Computed values

With r2SCAN+rVV10, we obtain for K3ScSb2Se6 in C2/m an energy separation ΔE to the next valence band of 0.48 eV.
Calculations on CrHfP in #62 with DFT-r2SCAN yield a shear modulus of 114 GPa, a Young's modulus of elasticity of 276 GPa, a transverse contraction ratio of 0.21, a density ρ of 9.75 g/cm3, a bulk modulus (K) of 158 GPa and a universal anisotropy of 0.16.
With DFT-r2SCAN, we obtain for Ca3BN3 in #123 an rms vibrational amplitude of calcium along a single axis at T = 0 K of 0.047 angstrom, an rms vibrational amplitude of boron along a single axis at T = 0 K of 0.059 angstrom and an rms vibrational amplitude of nitrogen along a single axis at T = 0 K of 0.062 angstrom.
Calculations on Pd4MoV in #47 with DFT-r2SCAN yield an average atomic basin volume of vanadium from Bader analysis of 10.5 Å³, an average atomic basin volume of molybdenum from Bader analysis of 13.6 Å³ and an average atomic basin volume of palladium from Bader analysis of 15.9 Å³.
With DFT-r2SCAN, we obtain for CuPd5Y2 in #55 an occupation n_4d per Y atom of 2.0, an occupied Y 4d band center relative to the Fermi level of -3.05 eV, an occupation n_4d per Pd atom of 9.3, an occupied Pd 4d band center relative to the Fermi level of -3.04 eV, an occupation n_3d per Cu atom of 9.7 and an occupied Cu 3d band center relative to the Fermi level of -2.61 eV.
Calculations on a GdAlO3(100)/In2O3(110) junction with r2SCAN+rVV10 with HSE06 band edges (remark: 4f levels left out) yield a barrier height for holes going from GdAlO3 to In2O3 of -1.00 eV and a barrier height for electrons going from In2O3 to GdAlO3 of 3.23 eV.
With r2SCAN+U, we obtain for TaU3Cs2O12 in #12 a Ta quadrupolar coupling constant C_Q (absolute value) of 281 MHz and a frequency of the uppermost Ta NQR line of 56.4 MHz.
With r2SCAN+rVV10, we obtain for vacancy-ordered double perovskite PdRb2Cl6 in #225 (at 300 kelvin) a median MFP of heat-carrying phonons of 12 nm, a κ-weighted median phonon speed of 1.7 km s⁻¹ and a median lifetime of the phonons responsible for heat conduction of 6.3 ps.
With DFT-r2SCAN, we obtain for FeW2 in #140 an occupation n_5d per W atom of 5.0, an occupied W 5d band center relative to the Fermi level of -2.81 eV, an occupation n_3d per Fe atom of 6.9 and an occupied Fe 3d band center relative to the Fermi level of -2.21 eV.
With PBEsol+SOC, we obtain for Sn2SSe in #115 a D(E) averaged from about 0.2 eV below to about 0.2 eV above E_F of 0.570 states/eV per atom.
Calculations on Cl on O's site in WOF4 in I4 with r2SCAN+rVV10 with HSE06 band edges (remark: further charges may be stable) yield a N_unpaired (q = +1) of 0.00 and a N_unpaired (q = 0) of 1.
Calculations on AgBi3 in Pnma with r2SCAN+rVV10 yield a density ρ of 10.73 g/cm3, a ΔE vs. competing phases of 158 meV atom⁻¹, an E_coh of 2.54 eV/atom and an electronic density of states at the Fermi level N(E_F) of 0.43 per eV per atom.
Calculations on PuEuN2 in #166 with DFT-r2SCAN yield an atomic volume of 16 Å³/atom.
With DFT-PBEsol, we obtain for Rb3ICl2F6 in #12 an average electronic part of the relative permittivity of 2.170 and a directionally averaged long-wavelength refractive index of 1.473.
Calculations on CrYF6 in #225 with r2SCAN+U yield a T_CW of -5.7 K.
Calculations on Ni2Fe4GeSi in #115 with DFT-r2SCAN yield a R(450 nm) of 49 %, a R(550 nm) of 51 %, a R(633 nm) of 54 % and a R(650 nm) of 54 %.